DFT results

| formula | space group | method | result |
|---|---|---|---|
| sodium platinum oxide (NaPt₃O₆) | Cmmm | r2SCAN meta-GGA | energy of formation -0.86 eV per atom |
| Zr₂GeN | P6₃/mmc | PET-OMat-S (machine-learned potential) | lowest optical phonon at the zone centre (negative if imaginary) 78.91 cm⁻¹ |
| potassium tin sulfide (KSnS₃) | P-1 | r2SCAN+rVV10 | mean Bader charge (K) 0.84 e; mean Bader charge (Sn) 1.64 e; mean Bader charge (S) -0.83 e |
| PdCs₂I₂Br₄ | I4/mmm | r2SCAN+rVV10 | isochoric specific heat at 298 K 0.232 J/(g K) |
| Ba4SrSn3O12 | Im-3m | r2SCAN meta-GGA | sizes of spin moments (with spin-orbit coupling, O) 0.17 μB; net spin moment (with spin-orbit coupling) 2.00 μB per formula unit |
| Hg₂Pd₃ intermetallic | C2/m | HSE06 hybrid DFT | energy of formation -0.32 eV per atom |
| monoclinic IrBaO₃ | C2/m | HSE06 hybrid DFT | electron mass in the lightest direction 1.6 m_e; electron density of states mass 7.0 m_e; effective density of conduction states at 300 K 4.7e+20 per cm³; hole mass 1.7 m_e; hole mass in the lightest direction 0.59 m_e; hole density of states mass 5.3 m_e |
| cesium calcium chromium bromide (Cs₃CaCr₂Br₉) | P-3m1 | r2SCAN+U+rVV10 | nearest neighbours (Cr–Br) 2.64 Å; nearest neighbours (Ca–Br) 2.83 Å; nearest neighbours (Cs–Br) 3.80 Å |